Q: What does r2SCAN+rVV10 give for Pnnm CaCl2(110) on P-4m2 AlInP2(100) [zincblende (110)]?
A: The work of separation is 0.55 J/m², the shortest distance across is 2.30 Å and the interface dipole is -0.07 eV.